First-principles data

crystal, symmetry, method, modulus of rigidity [GPa], Young's modulus of elasticity [GPa], Poisson's ratio σ, ρ_calc [g/cm³], bulk modulus of elasticity [GPa], universal anisotropy index A^U
Al2MgPt5, I4/mmm, DFT (r2SCAN), 78.6, 208, 0.32, 14.8, 197, 0.35